Simulation summary

SrPd2Sn2 (P-1) | HSE06 | unit cell volume (Z = 1): 119.7 Å³
La2MnGa10 (I4/mmm) | r2SCAN | volume of the conventional unit cell (Z = 2): 507.0 Å³
pyrite-type PdS2 (Pa-3) | optB88-vdW | cell volume V: 212.1 Å³ | number of formula units Z: 4 | volume per atom: 17.67 Å³
YScAg2 (P4/mmm) | r2SCAN | cell volume (4 atoms): 87.64 Å³
Ti3Pt7 (C2/m) | r2SCAN | conventional cell volume: 303.2 Å³ | number of formula units Z: 2 | volume per atom: 15.16 Å³
Ca2ScO3Cl (P4/nmm) | PBEsol | unit cell volume (14 atoms): 210.8 Å³
K₃AlTa₄Si₂O₁₇ (C2/m, no. 12) | r2SCAN | cell volume V (54 atoms): 601.0 Å³ | volume per atom: 11.13 Å³
Nb₄AgPd (Cmmm, no. 65) | r²SCAN+SOC | unit-cell volume (Z = 2): 205.8 Å³
KLiZnTe₂ (I4̄m2, no. 119) | PBEsol | conventional cell volume: 276.6 Å³ | number of formula units Z: 2
HfW₂N₄ (Pbcm, no. 57) | r2SCAN | unit cell volume: 314.7 Å³ | number of atoms in the cell: 28 | volume per atom: 11.24 Å³
GeP (P3̄m1, no. 164) | LDA | volume of the conventional unit cell (Z = 2): 75.31 Å³ | volume per atom: 18.83 Å³
MgGa₃ (Pm3̄m, no. 221) | PET-OMat-S (machine-learned potential) | unit cell volume (4 atoms): 75.53 Å³
Cs₂PdCuCl₆ (I4/mmm, no. 139) | HSE06 | unit-cell volume (20 atoms): 544.9 Å³
Ti4SbN2S (P-6m2) | r²SCAN+D3(BJ) | unit-cell volume: 104.6 Å³ | number of atoms in the cell: 8 | volume per atom: 13.08 Å³
Sc2InN3 (P-3m1) | PBE | volume of the unit cell (6 atoms): 72.36 Å³
NiPt₄CuGa₂ (P4/mmm, no. 123) | r2SCAN | conventional cell volume: 111.0 Å³ | number of formula units Z: 1 | volume per atom: 13.88 Å³
NiZr2O5 (P21/c) | r²SCAN+U | conventional cell volume: 355.5 Å³ | number of atoms in the cell: 32 | volume per atom: 11.11 Å³
LiGaBr₄ (Cmcm, no. 63) | rev-vdW-DF2 | unit cell volume (Z = 4): 664.6 Å³
AgTaN₂ (I4̄2d, no. 122) | PBEsol | unit cell volume: 231.1 Å³ | number of formula units Z: 4
GaBAsSb (R3m, no. 160) | PBEsol | unit cell volume (hexagonal axes, Z = 3): 243.0 Å³
LiScS₂ (R3̄m, no. 166) | PET-OMat-S+D3(BJ) (machine-learned potential) | unit cell volume (hexagonal axes): 204.2 Å³ | number of atoms in the cell: 12
In₂GaAs₂Sb (P3m1, no. 156) | PBEsol | unit-cell volume: 170.6 Å³ | number of formula units Z: 1 | volume per atom: 28.44 Å³
NaBi₂Sb₃O₁₁ (Pn3̄, no. 201) | r2SCAN | unit cell volume: 864.3 Å³ | number of atoms in the cell: 68
YCuMnGe₂ (I4̄m2, no. 119) | r2SCAN | conventional cell volume (Z = 2): 174.4 Å³
ZrVCSn (P3m1, no. 156) | LDA | cell volume V: 73.68 Å³ | number of atoms in the cell: 4
ordered CaNi₂As₁.₅P₀.₅ (P4̄m2, no. 115) | r2SCAN | unit-cell volume (10 atoms): 157.4 Å³
Hf₂TiO₆ (Immm, no. 71) | PBEsol | conventional cell volume (Z = 2): 181.6 Å³ | volume per atom: 10.09 Å³
Al₄PSb₃ (I4̄2m, no. 121) | MACE-MPA-0 (machine-learned potential) | unit cell volume: 433.7 Å³ | number of formula units Z: 2
ordered Mg₀.₅Hg₀.₅PbSSe (P2/m, no. 10) | MACE-MPA-0 (machine-learned potential) | unit cell volume: 202.7 Å³ | number of atoms in the cell: 8 | volume per atom: 25.33 Å³
CrP (P6̄m2, no. 187) | MACE-MPA-0 (machine-learned potential) | unit cell volume: 24.21 Å³ | number of formula units Z: 1
Ba₂Mg₃O₅ (Immm, no. 71) | r2SCAN | cell volume V: 2355 Å³ | number of atoms in the cell: 160
IrSi₂ (Fm3̄m, no. 225) | BEEF-vdW | unit cell volume (Z = 4): 187.2 Å³ | volume per atom: 15.60 Å³